Simulation summary

Crystal & Symmetry & Case & Method & Remark & Energy to exchange two nearby atoms [eV] \\
\hline
V4SiC2 & Cmcm, #63 & interchange of one Si atom and one V atom, charge: 0 & DFT (r2SCAN) & - & 3.54 \\
Cu2ZrTe3 & C2/m & Cu and Zr on each other's sites, charge: 0 & r2SCAN+rVV10 & - & 2.01 \\
CrAu4 & I4/m, #87 & interchange of one Au atom and one Cr atom, charge: 0 & DFT (r2SCAN) & - & 0.30 \\
CrNb3S6 & P6322, #182 & interchange of one Cr atom and one Nb atom, charge: 0 & DFT (r2SCAN) & - & 2.15 \\
Ba2CuO2Cl & R-3m, #166 & interchange of one Ba atom and one Cu atom, charge: 0 & DFT (r2SCAN) & ends as another defect, in which an exchanged atom lies far from the site that it was given & 2.23 \\
InAl3N4 & Cm & Al and In on each other's sites, charge: 0 & DFT (r2SCAN) & - & -0.86 \\
Ag2CdSiSeS3 & Cm, #8 & interchange of one Ag atom and one Cd atom, charge: 0 & DFT (r2SCAN) & - & 0.20 \\